Formula  Functional  Remark  Result
Fm-3m SrO(100) on Amm2 BaTiO3(100)  r²SCAN+rVV10  -  work per unit area to separate the interface into two free surfaces 1.15 J/m2; minimum atom–atom distance between film and substrate 1.88 Å; dipole-induced potential shift at the interface -2.61 eV
Im-3m Nb(110) on P21/c CaTiSiO5(100)  r²SCAN+rVV10  this method failed a lab check: work of separation  work per unit area to separate the interface into two free surfaces 1.89 J/m2
InGaP₂(100) (P4̄m2) [zincblende (110)] deposited on indium phosphide (110) (F4̄3m)  r²SCAN+rVV10  -  work per unit area to separate the interface into two free surfaces 1.78 J/m2; minimum atom–atom distance between film and substrate 2.38 Å; dipole-induced potential shift at the interface 0.227 eV
BL Ca₂N  r²SCAN+rVV10  -  energy per unit area required to separate the layers 1.352 J/m2; in-plane interlayer spring constant per unit area (k∥) 8.3 GPa/nm; z_min(upper-layer nuclei) − z_max(lower-layer nuclei) 3.730 Å
PdCoO₂(0001) (R3̄m) deposited on pentamolybdenum trisilicide (110) (I4/mcm)  r²SCAN+rVV10  -  work per unit area to separate the interface into two free surfaces 5.44 J/m2; minimum atom–atom distance between film and substrate 2.42 Å; ΔΦ (PdCoO₂ relative to Mo₅Si₃) 0.05 eV
niobium(110) (Im3̄m) deposited on yttrium borate (100) (Cmcm)  r²SCAN+rVV10  this method failed a lab check: work of separation  work per unit area to separate the interface into two free surfaces 1.72 J/m2
silver(100) (Fm3̄m) deposited on YNiSb(100) (F4̄3m)  r²SCAN+rVV10  this method failed a lab check: work of separation  work per unit area to separate the interface into two free surfaces 1.89 J/m2
calcium stannate (010) (Pnma) deposited on zinc selenide (100) (F4̄3m), fit 2  r²SCAN+rVV10  -  work per unit area to separate the interface into two free surfaces 1.30 J/m2; minimum atom–atom distance between film and substrate 2.04 Å; dipole-induced potential shift at the interface -0.195 eV
barium telluride (100) (Fm3̄m) deposited on magnesium metavanadate (101̄) (C2/m)  r²SCAN+rVV10  -  work per unit area to separate the interface into two free surfaces 0.46 J/m2; minimum atom–atom distance between film and substrate 2.67 Å; dipole-induced potential shift at the interface -0.63 eV
dimolybdenum nitride (001) (I4₁/amd) deposited on InGaAs₂(001) (P4̄m2) [zincblende (100)]  r²SCAN+rVV10  this method failed a lab check: work of separation  work per unit area to separate the interface into two free surfaces 1.90 J/m2
lead iodide (0001) (P6₃mc) [4H polytype] deposited on molybdenum ditelluride (0001) (P6₃/mmc)  r²SCAN+rVV10  -  work per unit area to separate the interface into two free surfaces 0.205 J/m2; minimum atom–atom distance between film and substrate 3.88 Å; dipole-induced potential shift at the interface -0.0349 eV
Fm-3m Au(100) on I4/mcm Ta2B(001)  r²SCAN+rVV10  -  work per unit area to separate the interface into two free surfaces 4.36 J/m2; minimum atom–atom distance between film and substrate 2.75 Å; ΔΦ (Au relative to Ta₂B) 0.115 eV
P63/mmc MoSe2(0001) on P63/mmc MoS2(0001)  r²SCAN+rVV10  -  work per unit area to separate the interface into two free surfaces 0.39 J/m2; minimum atom–atom distance between film and substrate 3.62 Å; dipole-induced potential shift at the interface -0.05 eV
thallium(0001) on Si-terminated A15-type trimolybdenum silicide (110)  r²SCAN+rVV10  -  reversible work per unit area to separate the interface into two free surfaces 1.38 J/m2; work of adhesion (limited to the metal's work of cohesion) 0.94 J/m2; Young–Dupré contact angle 0 degrees; equilibrium interface separation deq 2.30 Å
lead titanate (100) (P4mm) deposited on mercuric iodide (001) (P4₂/nmc)  r²SCAN+rVV10  -  work per unit area to separate the interface into two free surfaces 0.272 J/m2; minimum atom–atom distance between film and substrate 3.16 Å; dipole-induced potential shift at the interface 0.127 eV
barium orthoplumbate (112) (I4/mmm) deposited on indium monoselenide (0001) (P6̄m2)  r²SCAN+rVV10  -  work per unit area to separate the interface into two free surfaces 0.28 J/m2; minimum atom–atom distance between film and substrate 2.94 Å; dipole-induced potential shift at the interface -0.20 eV
AuSn(101̄1) (P6₃/mmc) deposited on Sr₂Nb₅O₉(001) (P4/mmm)  r²SCAN+rVV10  -  work per unit area to separate the interface into two free surfaces 1.27 J/m2; minimum atom–atom distance between film and substrate 2.42 Å
hafnium disulfide (0001) (P3̄m1) deposited on Ba₂ZnN₂(101) (I4/mmm)  r²SCAN+rVV10  -  work per unit area to separate the interface into two free surfaces 0.720 J/m2; minimum atom–atom distance between film and substrate 3.20 Å; dipole-induced potential shift at the interface 3.83 eV
PrMg₂(111) (Fd3̄m) deposited on magnesium metavanadate (201) (C2/m)  r²SCAN+rVV10  this method failed a lab check: work of separation  work per unit area to separate the interface into two free surfaces 3.50 J/m2
silver(111) (Fm3̄m) deposited on titanium disilicide (010) (Fddd)  r²SCAN+rVV10  -  work per unit area to separate the interface into two free surfaces 2.27 J/m2; minimum atom–atom distance between film and substrate 2.51 Å; ΔΦ (Ag relative to TiSi₂) 0.05 eV
beryllium(0001) (P6₃/mmc) deposited on indium monoselenide (0001) (P6̄m2)  r²SCAN+rVV10  this method failed a lab check: work of separation  work per unit area to separate the interface into two free surfaces 0.25 J/m2
P-3m1 CaMg2As2(10-11) on I-42d CuGaSe2(101)  r²SCAN+rVV10  -  work per unit area to separate the interface into two free surfaces 0.621 J/m2; minimum atom–atom distance between film and substrate 2.33 Å; dipole-induced potential shift at the interface -0.817 eV
silver(001) on baryte-type barium sulfate (001)  r²SCAN+rVV10  this method failed a lab check: a work of adhesion's change between two substrates  reversible work per unit area to separate the interface into two free surfaces 0.44 J/m2; work of adhesion (limited to the metal's work of cohesion) 0.44 J/m2; Young–Dupré contact angle 131 degrees
arsenic(0001) (R3̄m) deposited on AlGaAs₂(100) (P4̄m2) [zincblende (110)]  r²SCAN+rVV10  this method failed a lab check: work of separation  work per unit area to separate the interface into two free surfaces 0.36 J/m2